Calculated properties

1. lanthanum gallium selenide (LaGaSe2) (Pm, #6): r²SCAN's bands fitted to HSE06's (with spin-orbit coupling) band gap of the bands used, in HSE06 with spin-orbit coupling 0.92 eV